Simulation summary

crystal; space group; functional; volume of the conventional unit cell (Z = 4) [Å³]
AsMo5Si2; #140; DFT (r2SCAN); 465.9